With DFT-r2SCAN, we obtain for Ti₄AgAu₅ (Cmmm) (remark: doubtful: the cell and its end members may not have kept one structure) an E_mix (ref. Ti₂Au₃ and Ti₂Ag₃, both I4/mmm) of 18.38 meV/atom.